Simulation summary

DFT-r2SCAN gives GdCm(PO$_4$)$_2$ in #119 an absolute VBM↑–VBM↓ separation of 0.74 eV.